Calculated properties

r2SCAN+rVV10 gives barium cadmium pyrophosphate (space group P-1) a maximum Brillouin figure of merit n⁷p²/(ρv) of 75.0 10⁻⁹ m² s/kg, a dn_avg/dP of 4.77 10⁻³ per GPa, a stress-optical constant C_max of 5.22 per TPa and a maximum M_2 (longitudinal acoustic mode) of 2.18 10⁻¹⁵ s³/kg.